Simulation summary

* cubic yttrium(III) oxide, C-on-O substitution (C_O), optimal growth conditions for forming the defect: r²SCAN with HSE06 band edges (remark: further charges may be stable) formation energy with Fermi level at valence band top (charge -2) 11.18 eV
* BiSiTe3 (space group R-3), Br-on-Te substitution (Br_Te), optimal growth conditions for forming the defect: r²SCAN+rVV10 with HSE06 band edges formation energy with Fermi level at valence band top (charge +1) 0.13 eV, formation energy with Fermi level at valence band top (charge -1) 2.18 eV
* Mg3Al2Si3O12 garnet, Al on the Si site (Al_Si), optimal growth conditions for forming the defect: r²SCAN with HSE06 band edges (remark: further charges may be stable) formation energy with Fermi level at valence band top (charge +1) 2.29 eV, formation energy with Fermi level at valence band top (charge 0) 1.82 eV, formation energy with Fermi level at valence band top (charge -1) 3.57 eV
* Mg3HgSe4 (space group P-43m), Se vacancy, in the growth that favours it most: r²SCAN+rVV10 with HSE06 band edges (remark: further charges may be stable) formation energy with Fermi level at valence band top (charge +2) 0.09 eV, formation energy with Fermi level at valence band top (charge +1) 1.74 eV, formation energy with Fermi level at valence band top (charge 0) 2.34 eV
* Al4SiO8 (space group C2/m), O self-interstitial (O_i), optimal growth conditions for forming the defect: r²SCAN with HSE06 band edges formation energy with Fermi level at valence band top (charge +2) 3.26 eV, formation energy with Fermi level at valence band top (charge +1) 2.30 eV, formation energy with Fermi level at valence band top (charge 0) 3.43 eV, formation energy with Fermi level at valence band top (charge -1) 6.05 eV, formation energy with Fermi level at valence band top (charge -2) 8.34 eV
* Ba2Bi2O5 (space group P21/c), Ni-on-Bi substitution (Ni_Bi), optimal growth conditions for forming the defect: r²SCAN with HSE06 band edges formation energy with Fermi level at valence band top (charge 0) 1.48 eV, formation energy with Fermi level at valence band top (charge -1) 2.82 eV, formation energy with Fermi level at valence band top (charge -2) 5.39 eV
* KNa2BO3 (space group Pmmn), Mg-on-Na substitution (Mg_Na), optimal growth conditions for forming the defect: r²SCAN with HSE06 band edges (remark: further charges may be stable) formation energy with Fermi level at valence band top (charge +1) -2.56 eV, formation energy with Fermi level at valence band top (charge -1) 7.00 eV
* antifluorite magnesium germanide (space group Fm-3m), As-on-Ge substitution (As_Ge), optimal growth conditions for forming the defect: r²SCAN with HSE06 band edges formation energy with Fermi level at valence band top (charge +1) -0.27 eV, formation energy with Fermi level at valence band top (charge 0) 0.23 eV
* BaSi2O5 (space group C2/c), interstitial H, in the growth that favours it most: r²SCAN with HSE06 band edges formation energy with Fermi level at valence band top (charge +1) -2.31 eV, formation energy with Fermi level at valence band top (charge -1) 6.48 eV
* Ba2LaTaO6 (space group C2/m), Ti-on-Ta substitution (Ti_Ta), optimal growth conditions for forming the defect: r²SCAN with HSE06 band edges formation energy with Fermi level at valence band top (charge -2) 7.68 eV
* C (carbon) (space group Fd-3m), substitutional N atom (N_C), optimal growth conditions for forming the defect: r²SCAN with HSE06 band edges formation energy with Fermi level at valence band top (charge +1) 1.32 eV, formation energy with Fermi level at valence band top (charge 0) 4.70 eV, formation energy with Fermi level at valence band top (charge -1) 9.30 eV
* Sr3Si2As4 (space group C2/c), Te-on-As substitution (Te_As), Wyckoff position 8f (0.24, 0.43, 0.25), at the chemical potential limit most favorable to the defect: r²SCAN+rVV10 with HSE06 band edges formation energy with Fermi level at valence band top (charge +1) 0.06 eV, formation energy with Fermi level at valence band top (charge 0) 1.52 eV
* ZnInAsTe (space group R3m), Fe on Zn's site, in the growth that favours it most: r²SCAN+rVV10 with HSE06 band edges (remark: further charges may be stable) formation energy with Fermi level at valence band top (charge +1) 0.41 eV, formation energy with Fermi level at valence band top (charge 0) 0.69 eV, formation energy with Fermi level at valence band top (charge -1) 1.98 eV
* SrGaTaO5 (space group C2/c), Mg on Ga's site, in the growth that favours it most: r²SCAN with HSE06 band edges formation energy with Fermi level at valence band top (charge +2) 0.52 eV, formation energy with Fermi level at valence band top (charge 0) 2.03 eV, formation energy with Fermi level at valence band top (charge -1) 3.17 eV
* Mg4TeSe2S (space group P-4m2), Tm-on-Mg substitution (Tm_Mg), 2g site at (0, 0.5, 0.61), under growth conditions most favorable to the defect: r²SCAN+rVV10 with HSE06 band edges (remark: further charges may be stable) formation energy with Fermi level at valence band top (charge +1) -0.96 eV, formation energy with Fermi level at valence band top (charge 0) 1.31 eV, formation energy with Fermi level at valence band top (charge -1) 4.58 eV
* SrCa2Te3 (space group Immm), N-on-Te substitution (N_Te), Wyckoff 4j, (x, y, z) = (0.5, 0, 0.17), defect E_f minimized over growth conditions: r²SCAN+rVV10 with HSE06 band edges formation energy with Fermi level at valence band top (charge +2) 2.33 eV, formation energy with Fermi level at valence band top (charge 0) 2.77 eV, formation energy with Fermi level at valence band top (charge -1) 3.31 eV
* La4Al2O9 (space group P21/c), H in an interstitial position (H_i), optimal growth conditions for forming the defect: r²SCAN with HSE06 band edges formation energy with Fermi level at valence band top (charge +1) -2.20 eV, formation energy with Fermi level at valence band top (charge -1) 5.31 eV
* anti-bixbyite magnesium nitride, P-on-N substitution (P_N), Wyckoff 8a (0, 0, 0), at the chemical potential limit that most favors the defect: r²SCAN with HSE06 band edges formation energy with Fermi level at valence band top (charge +2) 0.77 eV, formation energy with Fermi level at valence band top (charge +1) 1.06 eV, formation energy with Fermi level at valence band top (charge 0) 1.77 eV
* ZnInGaO4 (indium gallium zinc oxide) (space group R3m), Li-on-Ga substitution (Li_Ga), optimal growth conditions for forming the defect: r²SCAN with HSE06 band edges formation energy with Fermi level at valence band top (charge +2) 3.06 eV, formation energy with Fermi level at valence band top (charge 0) 3.44 eV, formation energy with Fermi level at valence band top (charge -1) 3.92 eV, formation energy with Fermi level at valence band top (charge -2) 5.71 eV
* tetragonal scheelite bismuth orthovanadate (space group I41/a), O self-interstitial (O_i), optimal growth conditions for forming the defect: r²SCAN with HSE06 band edges formation energy with Fermi level at valence band top (charge +4) 1.41 eV, formation energy with Fermi level at valence band top (charge +2) 1.12 eV, formation energy with Fermi level at valence band top (charge +1) 2.08 eV, formation energy with Fermi level at valence band top (charge 0) 2.65 eV, formation energy with Fermi level at valence band top (charge -2) 5.82 eV
* CuAlSeS (space group I212121), S vacancy, in the growth that favours it most: r²SCAN with HSE06 band edges formation energy with Fermi level at valence band top (charge +2) 1.11 eV, formation energy with Fermi level at valence band top (charge 0) 2.13 eV, formation energy with Fermi level at valence band top (charge -1) 4.06 eV, formation energy with Fermi level at valence band top (charge -2) 6.43 eV, formation energy with Fermi level at valence band top (charge -3) 9.92 eV
* HgBeTe2 (space group I-42d), Be self-interstitial (Be_i), optimal growth conditions for forming the defect: r²SCAN+rVV10 with HSE06 band edges (remark: further charges may be stable) formation energy with Fermi level at valence band top (charge +2) 0.98 eV, formation energy with Fermi level at valence band top (charge +1) 1.90 eV, formation energy with Fermi level at valence band top (charge 0) 2.46 eV
* AgZnAlF6 (space group P-31c), F vacancy, in the growth that favours it most: r²SCAN with HSE06 band edges formation energy with Fermi level at valence band top (charge +1) 0.09 eV, formation energy with Fermi level at valence band top (charge 0) 3.25 eV, formation energy with Fermi level at valence band top (charge -1) 6.20 eV
* Ag6W3O8(TeO3)4 (space group C2/c), Te on Ag's site, site 8f at 0.11 0.15 0.7, in equilibrium with the phases into which the crystal would decompose: r²SCAN with HSE06 band edges formation energy with Fermi level at valence band top (charge +5) -1.83 eV, formation energy with Fermi level at valence band top (charge +3) -2.48 eV, formation energy with Fermi level at valence band top (charge +2) -0.60 eV, formation energy with Fermi level at valence band top (charge +1) 0.80 eV, formation energy with Fermi level at valence band top (charge 0) 2.97 eV, formation energy with Fermi level at valence band top (charge -1) 4.89 eV